Computed values

| crystal | symmetry | theory | result |
|---|---|---|---|
| NbYbSr2O6 | P2_1/c, monoclinic | HSE06+D3 | unit-cell volume (20 atoms) 268.6 Å³; volume per atom 13.43 Å³ |
| tin(II) oxide (SnO) | Pmn2_1, orthorhombic | PBE+D3(BJ) | unit-cell volume 74.17 Å³; number of atoms in the cell 4; volume per atom 18.54 Å³ |
| diindium trioxide (In2O3) | P-3m1, trigonal | MACE-MPA-0 (machine-learned potential) | volume of the unit cell 64.96 Å³; number of atoms in the cell 5; volume per atom 12.99 Å³ |
| TiSe | P63/mmc | TM | volume of the unit cell (Z = 2) 66.96 Å³; volume per atom 16.74 Å³ |
| Zn5S2Se3 | I-4m2, tetragonal | Stillinger-Weber (force field) | volume of the conventional unit cell 434.4 Å³; number of formula units Z 2 |
| Al3GaN4 | R3m, rhombohedral | DFT (PBEsol) | volume of the unit cell (hexagonal axes) 256.9 Å³; number of formula units Z 3 |
| SnSi3O8 | Pmm2 | rigid-ion Morse (force field) | cell volume 221.8 Å³; number of formula units Z 2 |
| SrTi2O4 | Cmcm | r2SCAN meta-GGA | unit cell volume (Z = 4) 319.5 Å³; volume per atom 11.41 Å³ |
| ZnLiCsSe2 | I-4m2, tetragonal | r2SCAN meta-GGA | volume of the conventional unit cell 259.9 Å³; number of atoms in the cell 10 |
| GeSn3O8 | Pmmm, orthorhombic | DFT (PBEsol) | unit cell volume 138.2 Å³; number of formula units Z 1 |
| chromium(III) tantalate (CrTaO4) | Cmcm, orthorhombic | DFT (PBE) | cell volume V (Z = 4) 312.2 Å³ |
| pyrochlore indium digermanate | - | r2SCAN meta-GGA | unit-cell volume (88 atoms) 928.2 Å³; volume per atom 10.55 Å³ |
| Ru5TiSi4 | P4/mmm, tetragonal | DFT (PBEsol) | unit cell volume (10 atoms) 126.6 Å³ |
| SnTi2HfC4 | P3m1, trigonal | DFT (PBEsol) | volume of the conventional unit cell 112.4 Å³; number of formula units Z 1; volume per atom 14.05 Å³ |
| Th10Pt8Sn5 | P4/mbm | r2SCAN meta-GGA | unit cell volume 1175 Å³; number of atoms in the cell 46; volume per atom 25.55 Å³ |
| Zn3MgCdO5 | Cm, monoclinic | SevenNet-0 (machine-learned potential) | unit-cell volume (20 atoms) 264.0 Å³ |
| hexagonal-diamond Ge | P63/mmc | DFT (PBEsol) | cell volume (4 atoms) 91.09 Å³; volume per atom 22.77 Å³ |
| SnLi2RbCsSe4 | P2, monoclinic | r2SCAN+D3(BJ) | unit cell volume (9 atoms) 269.8 Å³ |
| SnTlKBr6 | P-31c, trigonal | r2SCAN+rVV10 | unit cell volume 653.9 Å³; number of formula units Z 2 |
| PuKO2 | P6_3/mmc, hexagonal | r2SCAN meta-GGA | unit cell volume (8 atoms) 139.2 Å³ |
| PbPa2C | P6_3/mmc, hexagonal | r2SCAN meta-GGA | unit-cell volume 172.5 Å³; number of atoms in the cell 8 |
| AlZrAg2 | Fm-3m, cubic | r2SCAN meta-GGA | unit cell volume 287.4 Å³; number of atoms in the cell 16 |
| AlZn2AsSe2 | Imm2, orthorhombic | r2SCAN meta-GGA | unit-cell volume (Z = 2) 273.5 Å³ |
| Nb2Ti3Si4 | P2_1/c, monoclinic | r2SCAN meta-GGA | unit cell volume 271.6 Å³; number of formula units Z 2; volume per atom 15.09 Å³ |
| VMg2O4Br | Pbcm, orthorhombic | r2SCAN meta-GGA | volume of the unit cell (32 atoms) 496.0 Å³; volume per atom 15.50 Å³ |
| Rh9TaPu2 | P-3m1, trigonal | r2SCAN+D3(BJ)-ATM | conventional cell volume (12 atoms) 181.4 Å³ |
| AlCdCaSi2 | P3m1, trigonal | MACE-MPA-0 (machine-learned potential) | volume of the conventional unit cell (Z = 1) 113.1 Å³ |
| ZnMgO2 | P3m1, trigonal | DFT (PBEsol) | volume of the conventional unit cell 47.33 Å³; number of formula units Z 1 |
| PtRe | P4/mmm, tetragonal | r2SCAN meta-GGA | unit cell volume 29.58 Å³; number of atoms in the cell 2 |
| Rh2NbMg | Fm-3m, cubic | DFT (PBEsol) | volume of the unit cell (16 atoms) 241.3 Å³ |
| VTi3Si2Ge2 | Pmmm, orthorhombic | r2SCAN meta-GGA | unit-cell volume (8 atoms) 118.5 Å³; volume per atom 14.81 Å³ |
| CePb2NaS4 | P2/m, monoclinic | r2SCAN+rVV10 | unit cell volume (8 atoms) 202.1 Å³ |